- ZrTi2N4 [Cmcm]: r2SCAN magnetic moment 0.00 μB/formula unit
- ZrVS4 [Pc]: PBEsol+U (remark: another spin order may be lower) net moment 1.08 μB/formula unit
- BaCdGeS4 [Ama2]: r2SCAN+rVV10 net moment 0.00 μB/formula unit
- Au4MnGa [Cmmm]: r2SCAN (remark: another spin order may be lower) magnetic moment 4.17 μB/formula unit